DFT results

crystal & symmetry & theory & result \\
\hline
Sr2MgSb2 & Cmc21 & HSE06 hybrid DFT & conventional cell volume 684.0 Å³; number of atoms in the cell 20 \\
cubic ZrSe2 (zirconium(IV) selenide) & Fm-3m, No. 225 & rSCAN & volume of the conventional unit cell (12 atoms) 284.1 Å³; volume per atom 23.67 Å³ \\